Calculated properties

MnCoBi (Pnma); PBEsol; volume of the unit cell (12 atoms) 201.4 Å³